{"compound": "SrAl2GeO6", "space_group": "C2/c", "system": "Mg_Al", "method": "r2SCAN with HSE06 band edges", "unpaired electrons (charge +1)": 0.00, "unpaired electrons (charge 0)": 1, "unpaired electrons (charge -1)": 0.00}
{"compound": "CaMg(AsO4)F", "space_group": "C2/c", "system": "Al on Mg's site", "method": "r2SCAN with HSE06 band edges", "unpaired electrons (charge +1)": 0.00, "unpaired electrons (charge 0)": 1, "unpaired electrons (charge -1)": 0.00}